Calculated properties

Formula	Space group	Theory	Remark	Result
monoclinic InCu₂Se₃	#9	DFT (r2SCAN)	-	volume of the unit cell (Z = 4) 551.5 Å³
FeVTe4	C2/m	r²SCAN+rVV10	-	volume of the unit cell (12 atoms) 311.0 Å³
LaNi4Au8	I4/mmm	DFT (r2SCAN)	-	volume of the unit cell (Z = 2) 432.1 Å³
trigonal In₄NP₃	#156	PET-OMat-S+D3(BJ) (machine-learned potential)	-	volume of the unit cell 183.9 Å³; number of atoms in the cell 8; volume per atom 22.99 Å³
orthorhombic CdMg₃F₈	#63	DFT (PBEsol)	-	volume of the unit cell 575.4 Å³; number of formula units Z 4
hexagonal Sn	#194	DFT (r2SCAN)	-	volume of the unit cell (8 atoms) 282.7 Å³; volume per atom 35.34 Å³
hexagonal TiSiC₂	#186	DFT (PBEsol)	-	volume of the unit cell (Z = 2) 92.46 Å³
tetragonal Al₃Co₆MoTa₂	#123	EAM (force field)	doubtful: it relaxed to a cell whose proportions differ from the given one's by over 8%	volume of the unit cell 165.6 Å³; number of formula units Z 1
orthorhombic Al₄PAs₂Sb	#38	GFN1-xTB (tight binding)	-	volume of the unit cell 715.0 Å³; number of formula units Z 4
orthorhombic Co₂Bi₂O₅	#45	r²SCAN+U+rVV10	-	volume of the unit cell (Z = 4) 531.7 Å³
lonsdaleite Ge	-	DFT (PBEsol)	-	volume of the unit cell (4 atoms) 91.76 Å³; volume per atom 22.94 Å³
orthorhombic NbW₃C₄	#38	DFT (PBEsol)	-	volume of the unit cell (Z = 2) 168.4 Å³